Li6In3Sn in P21/m / r2SCAN meta-GGA / electrical resistivity due to phonon scattering at 300 K in the direction of highest conductivity, calculated with r²SCAN: 25.65 uOhm cm
Pr10Sb3Te3 in P-62m / r2SCAN meta-GGA / electrical resistivity due to phonon scattering at 300 K in the direction of highest conductivity, calculated with r²SCAN: 23.78 uOhm cm
Li2PtAl in F-43m / r2SCAN meta-GGA / electrical resistivity due to phonon scattering at 300 K in the direction of highest conductivity, calculated with r²SCAN: 7.23 uOhm cm / ρ_max/ρ_min over crystal directions in r2SCAN: 1.00 / phonon-limited resistivity at 77 K from the Ziman formula (r2SCAN): 1.03 uOhm cm / phonon-limited temperature coefficient of resistivity α (300 K): 0.390 % per K / electron transport lifetime τ_tr at 300 K (Drude model, r2SCAN): 11.8 fs / r2SCAN plasma frequency: 7.56 eV
ScPtAl in Pnma / r2SCAN meta-GGA / electrical resistivity due to phonon scattering at 300 K in the direction of highest conductivity, calculated with r²SCAN: 24.67 uOhm cm / ρ_max/ρ_min over crystal directions in r2SCAN: 2.23 / phonon-limited resistivity at 77 K from the Ziman formula (r2SCAN): 5.05 uOhm cm / temperature coefficient of resistivity (TCR) due to electron-phonon scattering at 300 K, calculated with r2SCAN: 0.365 % per K / electron transport lifetime τ_tr at 300 K (Drude model, r2SCAN): 11.7 fs / r2SCAN plasma frequency: 3.71 eV